First-principles data

| formula | symmetry | method | lowest optical phonon frequency at Γ (imaginary shown as negative) [cm^-1] | average ε_∞ | direction-averaged n(0) | birefringence n_∥ − n_⊥ relative to the optic axis |
|---|---|---|---|---|---|---|
| tetragonal NaInI₄ | No. 82 | DFT-PBEsol | 19.61 | 3.549 | 1.884 | 0.022 |